## cubic SnSF (P213, no. 198)
DFT-r2SCAN results
volume of the conventional unit cell (12 atoms): 230.0 Å³

## trigonal Sc2ZrCd2B4 (P-3m1, no. 164)
DFT-r2SCAN results
volume of the conventional unit cell: 126.9 Å³
number of atoms in the cell: 9
volume per atom: 14.10 Å³

## monoclinic KCl3 (C2/m, no. 12)
r2SCAN+rVV10 results
volume of the conventional unit cell: 251.2 Å³
number of atoms in the cell: 8
volume per atom: 31.40 Å³

## rhombohedral RhIrSe3 (R3c, no. 161)
r2SCAN+rVV10 results
volume of the conventional unit cell (hexagonal axes): 565.2 Å³
number of formula units Z: 6

## GeSi3O8 (C2)
DFT-r2SCAN results
volume of the conventional unit cell: 344.8 Å³
number of atoms in the cell: 24
volume per atom: 14.37 Å³

## hexagonal LuTaAs2 (P63/mmc, no. 194)
mBEEF results
volume of the conventional unit cell: 154.7 Å³
number of formula units Z: 2

## rhombohedral In4Ga3P6Sb (R3m, no. 160)
DFT-PBEsol results
volume of the conventional unit cell (hexagonal axes): 1021 Å³
number of formula units Z: 3

## rhombohedral PbSnSe2 (R-3m, no. 166)
DFT-PBE results
volume of the conventional unit cell (hexagonal axes, 12 atoms): 346.3 Å³
volume per atom: 28.86 Å³

## rhombohedral Ni3Fe (R-3m, no. 166)
PET-OMat-S (machine-learned potential) results
volume of the conventional unit cell (hexagonal axes, Z = 3): 131.7 Å³
volume per atom: 10.97 Å³

## trigonal Cu7Au2 (P-31m, no. 162)
EAM (force field) results
volume of the conventional unit cell: 118.7 Å³
number of formula units Z: 1

## orthorhombic ZnMn2SiS5 (C222, no. 21)
r2SCAN+rVV10 results
volume of the conventional unit cell: 2241 Å³
number of formula units Z: 12

## hexagonal Ni3Si (P63/mmc, no. 194)
PET-OMat-S (machine-learned potential) results
volume of the conventional unit cell (8 atoms): 85.77 Å³
volume per atom: 10.72 Å³

## tetragonal Ta4HfW5 (P4/mmm, no. 123)
DFT-HSE06 results
volume of the conventional unit cell (10 atoms): 170.8 Å³

## Zr2Au4Ga3 (C2/m)
DFT-PBEsol results
remark: doubtful: it relaxed to a cell whose proportions differ from the given one's by over 8%
volume of the conventional unit cell: 320.7 Å³
number of atoms in the cell: 18

## monoclinic Mg2TaN3 (Cc, no. 9)
DFT-r2SCAN results
volume of the conventional unit cell (Z = 4): 249.6 Å³

## Bi (Fm-3m)
PET-OMat-S (machine-learned potential) results
volume of the conventional unit cell (4 atoms): 124.7 Å³